DFT results

When AgAl(AsO4)F (Pnna) is calculated with r²SCAN+rVV10, the density is 4.84 g/cm³, the energy above competing phases is 4 meV/atom and the cohesive energy is 4.81 eV/atom. We ran r2SCAN on Sr$_{2}$InRh$_{3}$O$_{8}$ (R3m) (at T = 300 K) and found that its frequency below which heat is carried in 100 nm grains (50%) is 144 cm-1 and its frequency below which heat is carried in 100 nm grains (90%) is 264 cm-1. We ran PET-OMat-S (machine-learned potential) on Pb$_{2}$Ti$_{4}$O$_{9}$F$_{2}$ (C2/m) (under biaxial strain of -2% in the (010) plane) and found that its volume is 12.6 Å³ per atom. We ran r2SCAN on NiZr2N2 (I4/mmm) and found that its volume is 12.1 Å³ per atom. We ran r2SCAN on MgTi$_{2}$In$_{2}$ (P4/mbm) and found that its resistivity times mean free path along worst axis is 45.7 ×10⁻¹⁶ Ω m². We ran r2SCAN on CaMnFeAs$_{2}$ (I$\bar{4}$m2) and found that its log moment slope with log volume is 0.51 and its hydrostatic bulk modulus is 57.3 GPa. When a 2D slab of AsSbSeTe$_{2}$ is calculated with r2SCAN (remark: doubtful), the electron affinity is 4.93 eV. We ran r²SCAN with HSE06's shift on glassy Sn$_{16.2}$Zn$_{13.4}$Ga$_{9.9}$O$_{60.6}$ (remark: a learned potential made the glass) and found that its refractive index at 633 nm is 2.035. We ran r2SCAN on Y2Ni3Si5 (Ibam) and found that its plasma frequency is 3.34 eV, its rms Fermi velocity is 5.15 ×10⁵ m/s, its resistivity times mean free path is 24.2 ×10⁻¹⁶ Ω m², its lowest plasma frequency is 2.67 eV, its highest plasma frequency is 3.74 eV and its resistivity times mean free path along best axis is 19.5 ×10⁻¹⁶ Ω m². When glassy Sn$_{25.2}$Ga$_{7.3}$Zr$_{2.1}$O$_{65.5}$ is calculated with r²SCAN+rVV10 (remark: a learned potential made the glass), the density is 6.39 g/cm³. We ran r2SCAN on La$_{2}$TcO$_{6}$ (P2$_{1}$/c) and found that its site moments (Tc) is 0.50 μB. We ran HSE06 + SOC on In0.75Al0.1875Ga0.0625As0.75Sb0.25/In0.5Ga0.5Sb on GaSb(001) and found that its electron barrier from the first layer into the second is 0.512 eV, its hole barrier from the first layer into the second is -0.615 eV, its calculated first layer's gap is 0.431 eV and its calculated second layer's gap is 0.328 eV. When hexagonal perovskite rubidium nickel chloride is calculated with r²SCAN+U, the net magnetic moment is 0.00 μB per atom. We ran r²SCAN+U on AgVP$_{2}$O$_{7}$ (P2$_{1}$/c) and found that its electron density of states mass is 13 m_e, its effective density of conduction states at 300 K is 1.2e+21 per cm³, its distance to the next conduction band of its spin is 0.00 eV, its distance to the conduction bottom of the other spin is 1.28 eV, its hole mass is 8.6 m_e and its hole density of states mass is 6.1 m_e. When La6Cu3Ni (Amm2) is calculated with HSE12s+SOC, the density of states within about 0.2 eV of the Fermi level is 0.899 states/eV per atom. When Mn$_{2}$CoRu$_{5}$ (Pmm2) is calculated with r2SCAN, the density is 10.62 g/cm³, the energy above competing phases is 134 meV/atom, the cohesive energy is 5.28 eV/atom and the states at Fermi level is 0.85 per eV per atom.